formula & symmetry & theory & net spin moment [Bohr magnetons per atom] \\
\hline
Mn$_{2}$RhAg & No. 123 & DFT (r2SCAN) & 0.00 \\